DFT results

DFT-PBEsol run on Ir2CuAl intermetallic (P4mm) finished: volume of the unit cell (Z = 1) = 52.47 Å³, volume per atom = 13.12 Å³
DFT (r2SCAN) run on LiIO3 (P63) (remark: doubtful: the cell isn't fully relaxed) finished: unit cell volume (Z = 2) = 131.7 Å³, volume per atom = 13.17 Å³
DFT (r2SCAN) run on barium bismuth sulfide (Ba4Bi2S) (I4/mmm) finished: cell volume = 630.8 Å³, number of atoms in the cell = 14
DFT (r2SCAN) run on yttrium cobalt silicide (YCo3Si2) (P6/mmm) finished: unit cell volume = 80.16 Å³, number of atoms in the cell = 6
r2SCAN+rVV10 run on CsAuC2N2 (R-3m) finished: volume of the conventional unit cell (hexagonal axes, Z = 3) = 523.1 Å³, volume per atom = 29.06 Å³
DFT (r2SCAN) run on HfTiZn intermetallic (P4/mmm) finished: unit cell volume (6 atoms) = 106.9 Å³
rev-vdW-DF2 run on Ni2P2S3Se3 (R3) finished: conventional cell volume (hexagonal axes) = 585.2 Å³, number of formula units Z = 3, volume per atom = 19.51 Å³
PET-MAD-S 1.6 (machine-learned potential) run on strontium lithium silicide (Sr3Li4Si2) (C2/m) (remark: doubtful: it relaxed to a cell whose proportions differ from the given one's by over 8%) finished: unit-cell volume = 469.7 Å³, number of atoms in the cell = 18
DFT (r2SCAN) run on titanium indium carbide (Ti4InC) (Cmcm) finished: cell volume V (24 atoms) = 378.5 Å³, volume per atom = 15.77 Å³
MACE-MPA-0 (machine-learned potential) run on zirconium indium nitride (Zr2InN) (R-3m) finished: unit cell volume (hexagonal axes) = 211.2 Å³, number of atoms in the cell = 12
BLYP run on spinel Cr2MnS4 finished: conventional cell volume (56 atoms) = 1072 Å³
r2SCAN+D3 run on monoclinic WO2 finished: volume of the conventional unit cell = 132.4 Å³, number of atoms in the cell = 12
DFT-PBEsol run on B4P3Sb (Amm2) finished: unit-cell volume (Z = 2) = 208.2 Å³, volume per atom = 13.01 Å³
DFT (r2SCAN) run on CaSrSb2N2 (Pm) finished: unit cell volume = 135.0 Å³, number of formula units Z = 1
DFT-PBEsol run on strontium silver indium germanide (SrAgIn2Ge) (I4mm) finished: cell volume V = 241.7 Å³, number of formula units Z = 2
DFT (LDA) run on indium gallium antimonide (InGa3Sb4) (P-4m2) finished: cell volume = 232.4 Å³, number of formula units Z = 1
DFT (r2SCAN) run on sodium titanium oxide (Na2Ti5O10) (P2/m) finished: unit cell volume = 191.8 Å³, number of atoms in the cell = 17
PET-OMAD-S (machine-learned potential) run on tantalum arsenide (Ta5As6) (P63/mcm) finished: cell volume = 394.8 Å³, number of formula units Z = 2, volume per atom = 17.94 Å³
r2SCAN+rVV10 run on GdGePO (R-3m) finished: unit cell volume (hexagonal axes, Z = 6) = 456.5 Å³
DFT-PBEsol run on C2Si3 (R3m) finished: cell volume V (hexagonal axes, Z = 6) = 350.3 Å³, volume per atom = 11.68 Å³
r2SCAN+SOC run on LaZnAl intermetallic (Imm2) finished: unit cell volume = 276.1 Å³, number of atoms in the cell = 12
vdW-DF3-opt2 run on In4(P2S6)3 (P21/c) finished: conventional cell volume = 1247 Å³, number of formula units Z = 2
DFT (r2SCAN) run on cubic elpasolite YKCs2F6 finished: volume of the unit cell = 840.4 Å³, number of formula units Z = 4
PET-OMat-S (machine-learned potential) run on strontium magnesium bismuth phosphide (Sr4Mg2Bi3P) (Cm) finished: volume of the unit cell (Z = 2) = 686.5 Å³, volume per atom = 34.33 Å³
DFT-PBEsol run on sodium bismuth zirconium oxide (NaBiZr2O6) (Pmm2) finished: cell volume V = 141.2 Å³, number of atoms in the cell = 10, volume per atom = 14.12 Å³
SG4 run on sodium gold fluoride (NaAuF4) (P4/mmm) finished: unit cell volume (Z = 1) = 114.4 Å³
DFT (r2SCAN) run on titanium tantalum silicide (Ti3TaSi8) (C222) finished: unit cell volume = 337.9 Å³, number of formula units Z = 2
PET-OMat-S (machine-learned potential) run on MnTe2 (Pa-3) finished: conventional cell volume = 257.4 Å³, number of formula units Z = 4
DFT-PBEsol run on ZnSiO3 (Pnma) finished: unit cell volume = 167.1 Å³, number of atoms in the cell = 20, volume per atom = 8.355 Å³
DFT-PBEsol run on TiAl5TaMn2 intermetallic (Cm) finished: cell volume = 256.7 Å³, number of atoms in the cell = 18
HISS run on Fe5Ni intermetallic (P4/mmm) (remark: not the ground state) finished: conventional cell volume (6 atoms) = 74.34 Å³
DFT-PBE run on B4C (Cm) finished: cell volume V (Z = 6) = 217.8 Å³